Computed values

compound; symmetry; system; method; density of states within about 0.2 eV of the Fermi level [states/eV per atom]; largest spin moment on one atom [μB]; largest orbital moment on one atom, in size [μB]
OsLaH₆; R3̄m, no. 166; on the lattice of ThOsH6; r2SCAN+SOC; 0.186; 0.712; 0.022